DFT results

InPd$_4$SbSn$_2$ (I4/mmm, No. 139) was studied in hybrid DFT (HSE06), where its volume of the unit cell (Z = 2) equals 329.9 Å³.